First-principles data

Crystal & Symmetry & System & Theory & Maximum power factor divided by relaxation time at 300 K with a Seebeck coefficient magnitude of at least 100 μV/K [×10¹⁰ W/(m K² s)] \\
\hline
Sn$_3$SeS$_3$ & P2$_1$/m & electrons as charge carriers & HSE06 + spin-orbit coupling & 2.7 \\